Simulation summary

MnCoRuSn (F-43m, No. 216), Ru-99 Moessbauer spectrometry
functional: r2SCAN meta-GGA
isomer shift against Ru metal (Ru): -0.44 mm/s
quadrupole coupling (Ru): 0.17 mm/s
field gradient Vzz (Ru): 2.15 ×10²¹ V/m²
field gradient's asymmetry (Ru): 0.00

CrRuRh2 (Pmm2, No. 25), Ru-99 Moessbauer spectrometry
functional: r2SCAN meta-GGA
isomer shift against Ru metal (Ru): 0.00 mm/s
quadrupole coupling (Ru): 0.10 mm/s
field gradient Vzz (Ru): 1.31 ×10²¹ V/m²
field gradient's asymmetry (Ru): 0.44

ruthenium tetraboride (Pmmn, No. 59), Ru-99 Moessbauer spectrometry
functional: r2SCAN meta-GGA
isomer shift against Ru metal (Ru): -0.11 mm/s
quadrupole coupling (Ru): -0.47 mm/s
field gradient Vzz (Ru): -6.05 ×10²¹ V/m²
field gradient's asymmetry (Ru): 0.67

La8Co2Ru (C2/m, No. 12), Ru-99 Moessbauer spectrometry
functional: r2SCAN meta-GGA
isomer shift against Ru metal (Ru): 0.15 mm/s
quadrupole coupling (Ru): -0.29 mm/s
field gradient Vzz (Ru): -3.76 ×10²¹ V/m²
field gradient's asymmetry (Ru): 0.83

URuH5 (Immm, No. 71), Ru-99 Moessbauer spectrometry
functional: r2SCAN meta-GGA
isomer shift against Ru metal (Ru): -0.11 mm/s
quadrupole coupling (Ru): 1.36 mm/s
field gradient Vzz (Ru): 17.5 ×10²¹ V/m²
field gradient's asymmetry (Ru): 0.16